Simulation summary

With r2SCAN, we obtain for Sc2FeRh5 intermetallic [Pbam] an electronic density of states at the Fermi level N(EF) of 0.72 per eV per atom.

With r2SCAN, we obtain for Zr4IrSi (zirconium iridium silicide) [P4/mcc] a spectral extent of optical hyperbolicity of 0.00 eV and an absorptive part ε2 of the interband dielectric function averaged from 800 to 2500 nm of 44.